{"formula": "monoclinic Y₂NiIr", "sg": "P2₁/m, #11", "xc": "DFT (r2SCAN)", "N(E_F) including spin-orbit coupling [per eV per atom]": 0.53, "spin-orbit-corrected cohesive energy E_coh [eV/atom]": 5.43}
{"formula": "monoclinic Pt₂As", "sg": "C2/m, #12", "xc": "DFT (r2SCAN)", "N(E_F) including spin-orbit coupling [per eV per atom]": 0.32}
{"formula": "orthorhombic CsNa₅Au₂", "sg": "Immm, #71", "xc": "DFT (r2SCAN)", "N(E_F) including spin-orbit coupling [per eV per atom]": 0.14}
{"formula": "orthorhombic Ce₂Np₂S₇", "sg": "Imm2, #44", "xc": "DFT (r2SCAN)", "N(E_F) including spin-orbit coupling [per eV per atom]": 0.80}
{"formula": "tetragonal La₄Cu₅Sb₈", "sg": "P4mm, #99", "xc": "DFT (r2SCAN)", "N(E_F) including spin-orbit coupling [per eV per atom]": 0.20}
{"formula": "monoclinic Sc₆SbAs₂Te₃", "sg": "C2/m, #12", "xc": "DFT (r2SCAN)", "N(E_F) including spin-orbit coupling [per eV per atom]": 0.41}
{"formula": "orthorhombic ScPtGa₄", "sg": "Cmcm, #63", "xc": "DFT (r2SCAN)", "N(E_F) including spin-orbit coupling [per eV per atom]": 0.27}
{"formula": "Li2MgPt2Si2", "sg": "R-3m", "xc": "DFT (r2SCAN)", "N(E_F) including spin-orbit coupling [per eV per atom]": 0.26, "spin-orbit-corrected cohesive energy E_coh [eV/atom]": 4.22}